Simulation summary

Bi2SnSe4 [R-3m], valence-band holes / r2SCAN + SOC (remark: The undoped crystal's own electrons and holes change the coefficient by 10 μV/K or more up to 10¹⁹ per cm³ at 300 K, up to 10²⁰ at 600 K and up to 10²⁰ at 900 K, and the second set's often at heavier doping and lower temperature too. Those values hang on the gap, and on giving electrons and holes the same relaxation time. r2SCAN usually makes a gap too narrow. HSE06 gives these bands a gap of 0.20 eV) / Seebeck coefficient S at T = 600 K and doping concentration 1e+18 cm⁻³: 64 μV/K / Seebeck coefficient S at T = 600 K and doping concentration 1e+19 cm⁻³: 156 μV/K / Seebeck coefficient S at T = 600 K and doping concentration 1e+20 cm⁻³: 281 μV/K / Seebeck coefficient S at T = 600 K and doping concentration 1e+21 cm⁻³: 131 μV/K
Nb1.167V3.833Se4 [I4/m], random solid solution / r²SCAN / average volume per atom: 19 Å^3/atom
LiBiB2O5 [C2/c] / r²SCAN / magnitude of the Bi quadrupole coupling constant: 371 MHz / Bi NQR frequency ν_NQR (highest line): 60.2 MHz / EFG Vzz (B): 3.11 ×10²¹ V/m² / EFG asymmetry (B): 0.25 / magnitude of the B quadrupole coupling constant: 3.05 MHz / B NQR frequency ν_NQR (highest line): 1.54 MHz
HfZrTeSe [Pm], 2 + 2 superlattice / MS-PBEl (remark: doubtful: it includes the strain energy of another functional's geometry) / ΔHf: -0.9 eV per atom
Hf3Pd4As4 [Pm] / r²SCAN / ΔHf: -0.8 eV per atom
CeNiAl [P-62m] / r²SCAN / ΔHf: -0.5 eV per atom
Cr3Si(100)/BiOI(001) junction / r2SCAN+rVV10 / shortest distance across the interface: 2.76 Å
Au2AgIn [I4/mmm] / r²SCAN / optical reflectivity R at 450 nm: 69 % / optical reflectivity R at 550 nm: 73 % / optical reflectivity R at 633 nm: 76 % / optical reflectivity R at 650 nm: 77 %
Sr2MnPdO6 [R-3] / r2SCAN + SOC / μ₀M_spin: 0.30 T
LaPtSi2 [Cmcm] / r²SCAN / cell parameter a: 4.361 Å / b-axis length: 16.91 Å / c: 4.270 Å / density ρ: 8.231 g/cm3 / mean nearest-neighbour (NN) spacing: 2.638 Å / mean bond length at the Si site for 3-fold coordination: 2.453 Å
Ca3Al2P4 [C2/c], interstitial Al, in the growth that favours it most / r2SCAN with HSE06 band edges / formation energy at the VBM for charge state +3: -0.65 eV / formation energy at the VBM for charge state +2: 0.36 eV / formation energy at the VBM for charge state +1: 1.66 eV / formation energy at the VBM for charge state 0: 3.19 eV / formation energy at the VBM for charge state -1: 4.99 eV
Mo4GaSiC2 [P-6m2] / r²SCAN / ΔHf: -0.1 eV per atom
Tm2ReAl3 [P6_3/mmc] / anisotropic Eliashberg theory in r2SCAN / anisotropic Eliashberg Tc (r2SCAN): 0.0 K
Na8GeP4 [Fd-3m] / HSE / computed Eg: 1.0 eV
Sr2Ga2Bi [Cmmm], biaxially strained by +2% in the (001) plane / MACE-MPA-0 (machine-learned potential) / strain energy per atom: 4.240 meV/atom / average in-plane stress (σxx + σyy)/2 (tensile > 0): 1.049 GPa
Be2SnSiPAs3 [P1] / r²SCAN / CBM effective mass: 0.30 m_0
ZnGa2SiAs4 [I-42m], biaxially strained by +2% in the (100) plane / GGA-PBEsol / min. optical phonon freq. at Γ (imag. as negative): 74.39 1/cm
Ti2Co5SiB2 [P4/mbm] / r²SCAN / closest Co–B contact distance: 2.04 Å / closest Co–Si contact distance: 2.37 Å / closest Ti–B contact distance: 2.43 Å
Nb3SeTe8 [C2/m], +3.38% shear strain between [100] and [010] / rVV10 / DOS within ~0.4 eV of EF: 0.724 states/eV per atom / strain energy per atom: 1.016 meV/atom / shear stress: 0.338 GPa
CdZn5SeTe5 [Cm] / HSE / computed widest band gap in the vicinity of the Fermi level: 1.828 eV / computed energy separation between the highest filled and lowest empty states: 1.828 eV
MnCo [Pm-3m] / r2SCAN+rVV10 / maximum on-site magnetic moment: 3.00 μ_B / volume magnetization μ0M: 2.07 T / magnitude of the spin polarisation P at the Fermi energy: 86 % / energy of the lowest non-ferromagnetic order relative to the ferromagnetic state: 55 meV per magnetic atom
Ca3Ta2O8 [I4_1/a] / HSE / high-frequency relative permittivity: 3.67 / index of refraction (n): 1.92 / linear birefringence: 0.004 / reflectance R (hν < Eg): 0.099 / optical polarizability: 19.2 Å³ per formula unit
(150)-oriented Bi2OS2 surface [Cmc2_1], terminated by a half-occupied layer of O2S2 over Bi, from the bulk band edges / HSE / conduction band minimum below the vacuum level: 3.5 eV
zinc-blende AlAs [F-43m], O on As's site next to a vacancy of As / r²SCAN (remark: the host may rearrange around O_As–v_As(+2); the host may rearrange around O_As–v_As(+1); O_As–v_As can rearrange into a lower defect) / ε(+1/+2) − Ev: 0.47 eV